Computed values

[r2SCAN+rVV10] bilayer with CdBr2 on top of BiTeBr: adhesion energy = 9.08 meV/Å^2, interlayer separation = 3.46 angstrom, interface dipole = -0.00819 eV